Calculated properties

MoMnIrSi (F-43m) was studied in r2SCAN meta-GGA, where its elastic constant C11 equals 371 GPa, its elastic constant C12 equals 172 GPa and its elastic constant C44 equals 126 GPa.
Sr3Te2S (P-3m1) was studied in r2SCAN+rVV10, where its electron band mass equals 0.38 m₀.
Mg3CdO2S2 (C2) was studied in DFT (PBEsol) (remark: without LO-TO splitting), where its highest-frequency Γ mode without LO–TO splitting equals 524 cm⁻¹.
Within r2SCAN meta-GGA, Cu7Cd (Fm-3m) (on the lattice of Cu7In) is found to have a bulk modulus of 133 GPa.
SrMnSi2O6 (C2/c) (at 300 K) was studied in r2SCAN+U, where its cubic anharmonic force as a percentage of the harmonic force at classical thermal displacements equals 14, its percentage contribution of four-phonon processes to the scattering of heat-carrying phonons equals 7 and its coherences' conductivity κC as a percentage of total lattice thermal conductivity equals 10.
Holes in Ba2GaTaO6 (Fm-3m) was studied in HSE06+SOC, where its Seebeck coefficient S at T = 300 K and doping concentration 1e+18 cm⁻³ equals 740 uV/K, its Seebeck coefficient S at T = 300 K and doping concentration 1e+19 cm⁻³ equals 542 uV/K, its Seebeck coefficient S at T = 300 K and doping concentration 1e+20 cm⁻³ equals 345 uV/K and its Seebeck coefficient S at T = 300 K and doping concentration 1e+21 cm⁻³ equals 160 uV/K.
Within r2SCAN+rVV10, HgCdAs2P2 (C222) is found to have a volume per atom of 23.2 A^3/atom.
SrAlGaS2Se2 (Ama2) was studied in HSE06 hybrid DFT, where its calculated electronic band gap equals 3.83 eV.
C26H34N2O4S4 (P-1) was studied in r2SCAN+rVV10, where its electron density-of-states effective mass equals 2.8 m₀, its effective density of states for electrons at T = 300 K equals 1.2e+20 cm⁻³, its energy of the next conduction band above the lowest one equals 1.52 eV, its hole effective mass equals 1.7 m₀, its DOS effective mass m*_DOS (holes) equals 2.5 m₀ and its NV (300 K) equals 9.9e+19 cm⁻³.
Within r2SCAN+U, Li2Co3F8 (C2/m) is found to have a formation energy per atom of -2.56 eV per atom.
Within GW (G0W0@HSE06), MgSiN2 (Cm) (on the lattice of MgGeN2) is found to have a calculated electronic band gap of 4.17 eV. In experiments on unstrained MgSiN2 (Pna21), the band gap is 5.6 eV (X-ray emission and absorption).
Within r2SCAN meta-GGA, TiMoB3 (Cmcm) is found to have a reflectivity (450 nm) of 51 %, a reflectivity (550 nm) of 53 %, a reflectivity (633 nm) of 57 % and a reflectivity (650 nm) of 57 %.